Calculated properties

According to r2SCAN, Sc4CS4 in P-1 has a formation energy of -1.94 eV per atom.
At the r2SCAN+rVV10 level, RbBaCrS4 in P21/m shows a net magnetic moment of 0.14 μB per atom.
According to vdW-DF-cx, substitutional P on the O site (PO) (site 2 of 3) in Sr2SnO4 in P42/ncm, no. 138 (substitution level 1/16) (remark: doubtful: the moment doesn't fit the electron count, so bands are partly filled on this k-mesh) has a net spin moment of the cell of 0.865 μB and a largest spin moment on one atom of 0.269 μB.
According to r2SCAN and r2SCAN+rVV10, WMo2S6 in P3m1, no. 156 has an electronic permittivity of 10.8, an ionic permittivity of 0.06, a refractive index of 3.29, a birefringence of 1.484, a reflectance below the gap of 0.285 and an electronic polarisability of 30.7 Å³ per formula unit.
According to r2SCAN+rVV10, C8H10K4O13 in C2 has a mean electron effective mass of 9.80 electron masses.
At the r2SCAN level, Cs2GeSi in Ibca, no. 73 shows a net magnetic moment of 0.00 μB per atom.
At the r2SCAN level, a (110)-oriented surface of CuZnCr4Se8 in F-43m, no. 216 (terminated by 2 Se over 2 Cr) shows a work function of 5.68 eV.
At the HSE06+BSE level, ScAlSi2O7 in C2 (on the lattice of LuAlSi2O7) shows a binding energy of the lowest direct exciton of 1.245 eV, an energy of the lowest bright exciton of 5.112 eV and a refractive index at 589 nm with excitons of 1.854.